DFT results

SrLiCs2Cl5 in Cmc2_1 by r2SCAN+rVV10 shifted to the HSE06 gap -> absorption threshold for vertical transitions at α = 1 μm⁻¹ 6.49 eV, calculated offset of the absorption onset above the band gap 0.13 eV, absorption threshold for vertical transitions at α = 10 μm⁻¹ 7.43 eV, direct optical absorption coefficient α at λ = 589 nm 0.00 per μm, photovoltaic efficiency limit of a 0.5 μm film from direct optical transitions 0.0 %
Y2LaNa3Se6 in C2/m by r2SCAN+rVV10 shifted to the HSE06 gap -> absorption threshold for vertical transitions at α = 1 μm⁻¹ 3.47 eV, calculated offset of the absorption onset above the band gap 0.70 eV, absorption threshold for vertical transitions at α = 10 μm⁻¹ 3.61 eV, direct optical absorption coefficient α at λ = 589 nm 0.00 per μm, photovoltaic efficiency limit of a 0.5 μm film from direct optical transitions 1.4 %